Q: What does r²SCAN+rVV10 shifted to the HSE06 gap give for AgNdBaS3 in Cmcm, #63 (remark: 4f levels left out)?
A: The calculated onset above band gap is 0.44 eV, the onset of direct absorption at 10 per μm is 3.83 eV, the direct absorption at 589 nm is 0.00 per μm and the efficiency of an ideal solar cell 0.5 μm thick by direct absorption is 5.0 %.

Q: What does r²SCAN+U shifted to the HSE06 gap give for ScVSbO6 in C2/c?
A: The calculated onset above band gap is 0.08 eV, the onset of direct absorption at 10 per μm is 2.90 eV, the direct absorption at 589 nm is 0.00 per μm and the efficiency of an ideal solar cell 0.5 μm thick by direct absorption is 6.4 %.

Q: What does r²SCAN+U+rVV10 shifted to the HSE06 gap give for MnBaBr5 in C2/c, #15?
A: The calculated onset above band gap is 0.15 eV, the onset of direct absorption at 10 per μm is 1.76 eV and the efficiency of an ideal solar cell 0.5 μm thick by direct absorption is 27.9 %.

Task: estimate the r²SCAN+rVV10 shifted to the HSE06 gap result for Y2SrSe4 in Cmcm, #63.
Answer: calculated onset above band gap 0.68 eV, onset of direct absorption at 10 per μm 3.25 eV, direct absorption at 589 nm 0.00 per μm and efficiency of an ideal solar cell 0.5 μm thick by direct absorption 9.5 %

Task: estimate the r²SCAN shifted to the HSE06 gap + SOC result for UPbSr2S6 in R3, #146.
Answer: calculated onset above band gap 0.26 eV, onset of direct absorption at 10 per μm 2.20 eV, direct absorption at 589 nm 6.4 per μm and efficiency of an ideal solar cell 0.5 μm thick by direct absorption 24.3 %

Q: What does r²SCAN+U+rVV10 shifted to the HSE06 gap give for MnTl2RbBr6 in P1, #1?
A: The calculated onset above band gap is 0.11 eV, the onset of direct absorption at 10 per μm is 1.86 eV, the direct absorption at 589 nm is 12 per μm and the efficiency of an ideal solar cell 0.5 μm thick by direct absorption is 24.7 %.

Q: What does r²SCAN shifted to the HSE06 gap give for thorium(IV) nitride in R-3m, #166?
A: The calculated onset above band gap is 0.74 eV, the onset of direct absorption at 10 per μm is 3.28 eV, the direct absorption at 589 nm is 0.00 per μm and the efficiency of an ideal solar cell 0.5 μm thick by direct absorption is 3.1 %.

Task: estimate the r²SCAN+rVV10 shifted to the HSE06 gap result for PaTl2LiSe4 in P2/m, #10.
Answer: calculated onset above band gap 0.88 eV, onset of direct absorption at 10 per μm 2.84 eV, direct absorption at 589 nm 0.048 per μm and efficiency of an ideal solar cell 0.5 μm thick by direct absorption 9.4 %

Task: estimate the r²SCAN+U shifted to the HSE06 gap result for Mn6O11F in Cm, #8.
Answer: calculated onset above band gap 0.28 eV, onset of direct absorption at 10 per μm 1.70 eV, direct absorption at 589 nm 13 per μm and efficiency of an ideal solar cell 0.5 μm thick by direct absorption 24.0 %

Q: What does r²SCAN shifted to the HSE06 gap give for CsNaHg2F8 in P-1?
A: The calculated onset above band gap is 0.11 eV, the onset of direct absorption at 10 per μm is 2.37 eV, the direct absorption at 589 nm is 0.00 per μm and the efficiency of an ideal solar cell 0.5 μm thick by direct absorption is 3.4 %.

Q: What does r²SCAN+rVV10 shifted to the HSE06 gap give for MgIn2Po4 in I-42m?
A: The calculated onset above band gap is 0.07 eV, the onset of direct absorption at 10 per μm is 1.83 eV, the direct absorption at 589 nm is 23 per μm and the efficiency of an ideal solar cell 0.5 μm thick by direct absorption is 13.9 %.

Q: What does r²SCAN shifted to the HSE06 gap give for PdRuF6 in P-31c?
A: The calculated onset above band gap is 0.07 eV, the onset of direct absorption at 10 per μm is 2.41 eV, the direct absorption at 589 nm is 0.00 per μm and the efficiency of an ideal solar cell 0.5 μm thick by direct absorption is 14.7 %.

Q: What does r²SCAN+rVV10 shifted to the HSE06 gap give for CePbTl2Se4 in P2/m, #10?
A: The calculated onset above band gap is 0.43 eV, the onset of direct absorption at 10 per μm is 1.80 eV, the direct absorption at 589 nm is 8.0 per μm and the efficiency of an ideal solar cell 0.5 μm thick by direct absorption is 15.9 %.

Q: What does r²SCAN+rVV10 shifted to the HSE06 gap give for PuTlSe2 in R-3m, #166?
A: The calculated onset above band gap is 0.60 eV, the onset of direct absorption at 10 per μm is 2.70 eV, the direct absorption at 589 nm is 0.00 per μm and the efficiency of an ideal solar cell 0.5 μm thick by direct absorption is 9.0 %.

Q: What does r²SCAN+rVV10 shifted to the HSE06 gap give for LiGeVTe3 in P21/m?
A: The calculated onset above band gap is 0.08 eV, the onset of direct absorption at 10 per μm is 1.47 eV, the direct absorption at 589 nm is 35 per μm and the efficiency of an ideal solar cell 0.5 μm thick by direct absorption is 14.1 %.

Task: estimate the r²SCAN shifted to the HSE06 gap + SOC result for PaLiAsN in P4/nmm, #129.
Answer: calculated onset above band gap 0.13 eV, onset of direct absorption at 10 per μm 1.43 eV, direct absorption at 589 nm 38 per μm and efficiency of an ideal solar cell 0.5 μm thick by direct absorption 7.2 %